{"formula": "CaMoO6Sc2", "sg": "P1, No. 1", "xc": "r2SCAN+U", "elastic modulus c11 [GPa]": 284, "elastic modulus c12 [GPa]": 148, "elastic modulus c13 [GPa]": 109, "elastic modulus c22 [GPa]": 272, "elastic modulus c23 [GPa]": 109, "elastic modulus c33 [GPa]": 224}
{"formula": "BCoV", "sg": "Pnma, No. 62", "xc": "r²SCAN", "incompressibility [GPa]": 284}
{"formula": "Mn(100) surface", "sg": "I-43m, No. 217", "case": "2 Mn termination above 2 Mn and 4 Mn", "xc": "r²SCAN", "surface energy per unit area [J/m2]": 1.63}
{"formula": "CoRuSnTi", "sg": "F-43m, No. 216", "xc": "r²SCAN", "wavelength of the reflectance dip [nm]": 670, "R at the reflectance dip [%]": 42}
{"formula": "Cs3NbS3Te", "sg": "R3m, No. 160", "xc": "r2SCAN+rVV10", "Nb–S nearest-neighbor distance [Å]": 2.27, "Nb–Te nearest-neighbor distance [Å]": 2.68, "Cs–S nearest-neighbor distance [Å]": 3.53}
{"formula": "sillimanite (Al2O5Si)", "sg": "Pnma, No. 62", "case": "interstitial O, at the defect's most favorable μ limit", "xc": "r2SCAN with HSE06 band edges", "ΔE_f(q = +1) with the Fermi energy at the VBM [eV]": 1.90, "ΔE_f(q = 0) with the Fermi energy at the VBM [eV]": 3.54, "ΔE_f(q = -1) with the Fermi energy at the VBM [eV]": 6.42, "ΔE_f(q = -2) with the Fermi energy at the VBM [eV]": 9.94}
{"formula": "C14H17IO3", "sg": "P-1, No. 2", "xc": "HSE", "calculated band gap E_g [eV]": 4.88}
{"formula": "O12Rb2Te3Zr", "sg": "R-3m, No. 166", "xc": "r²SCAN", "m_e* in the ab plane [mₑ]": 0.52, "electron m* (∥ c) [mₑ]": 0.46}
{"formula": "γ-InSe", "sg": "R3m", "case": "at 600 K", "xc": "r2SCAN+rVV10", "phonon frequency below which 50% of the heat is carried [cm^-1]": 40, "phonon frequency below which 90% of the heat is carried [cm^-1]": 75}
{"formula": "YRhWO6", "sg": "P21/c", "xc": "r2SCAN+rVV10", "ΔE_f [eV per atom]": -2.47}
{"formula": "Cu8Pd", "sg": "I4/mmm, No. 139", "xc": "MACE-MPA-0 (machine-learned potential)", "ΔE_f [eV per atom]": -0.05}
{"formula": "AlGa3N4", "sg": "Cm, No. 8", "case": "calculated at 300 K", "xc": "r²SCAN", "phononic part of the thermal conductivity for heat flow along the crystallographic a axis [W m-1 K-1]": 120, "lattice thermal conductivity along the b axis [W m-1 K-1]": 160, "lattice thermal conductivity along [001] [W m-1 K-1]": 140}